Simulation summary

Q: What does r²SCAN give for Ta2W3 [P4/mmm]?
A: The interband ε2 (0.5 eV) is 41, the interband ε2 (0.75 eV) is 29, the interband ε2 (1 eV) is 24, the interband ε2 (1.25 eV) is 25, the interband ε2 (1.5 eV) is 27 and the interband ε2 (2 eV) is 18.

Q: What does DD-r2SCANH give for MgZnGeS4 [I-4] (+2.4% uniaxial strain along [110])?
A: The computed smallest direct gap is 4.081 eV.

Q: What does r²SCAN give for the 121Sb Mössbauer spectrum of SrRh4Sb12 [Im-3]?
A: The isomer shift against InSb (Sb) is -0.83 mm/s, the quadrupole coupling (Sb) is 5.84 mm/s, the field gradient Vzz (Sb) is -13.3 ×10²¹ V/m² and the field gradient's asymmetry (Sb) is 0.44.

Task: estimate the Meep, on r2SCAN result for Au1 Pr2 Rh1 [P21/m, monoclinic].
Answer: wire grid's extinction ratio at 365 nm 26.9 dB and wire grid's transmittance at 365 nm 67 %

Q: What does r²SCAN give for Ag2 Sr1 Te2 [P-3m1, trigonal]?
A: The lowest optical phonon at the zone centre (negative if imaginary) is 32.68 cm⁻¹, the mean electronic relative permittivity is 7.729 and the long-wavelength refractive index (mean over directions) is 2.780.

Q: What does r²SCAN give for Ni3 S1 [C2, monoclinic]?
A: The mean Bader basin volume (Ni) is 10.9 Å³ and the mean Bader basin volume (S) is 14.1 Å³.

Q: What does r2SCAN+U give for Mg1 Ni1 O6 Pt2 [Cmmm, orthorhombic] (at 300 K)?
A: The lattice thermal conductivity (a) is 29 W/(m K), the lattice thermal conductivity (b) is 22 W/(m K) and the lattice thermal conductivity (c) is 42 W/(m K).

Task: estimate the r²SCAN result for Bi1 O8 V2 Y1 [I-4m2, tetragonal] (remark: signs depend on the cell's orientation).
Answer: second-harmonic coefficient (d31) 2.79 pm/V